Task: estimate the r2SCAN+rVV10 result for the P21/c XeF3 (010)/P-3m1 HfS2 (0001) interface.
Answer: W_sep 0.203 J m-2, minimum interfacial distance 2.95 Å and interface dipole (ID) 0.0171 eV